Calculated properties

r²SCAN+rVV10 predicts that AlTi4Te8 (F-43m, no. 216) has a volume of the unit cell (52 atoms) of 1428 Å³ and a volume per atom of 27.46 Å³.
GGA-PBEsol predicts that InGa2Al2N5 (Imm2) has a unit cell volume of 234.1 Å³ and a number of formula units Z of 2.
MS-PBEl predicts that Ga2AlB2P5 (Cm, no. 8) has a unit cell volume (20 atoms) of 333.2 Å³.
r²SCAN gives BaScS2F (P4/mmm, no. 123) a volume of the unit cell (5 atoms) of 108.2 Å³ and a volume per atom of 21.65 Å³.
r²SCAN gives Ta3NbN4 (C2/m, no. 12) a cell volume V of 340.8 Å³ and a number of atoms in the cell of 32.
GGA-PBEsol predicts that chalcopyrite AgAlS2 (I-42d) has a volume of the unit cell of 330.9 Å³ and a number of formula units Z of 4.
PET-MAD-S 1.6 (machine-learned potential) gives Sc2PBrCl2 (P4/mmm, no. 123) a unit cell volume (6 atoms) of 143.8 Å³ and a volume per atom of 23.96 Å³.
r²SCAN predicts that KCdAu3(CN)6 (P312, no. 149) has a volume of the conventional unit cell (17 atoms) of 334.4 Å³.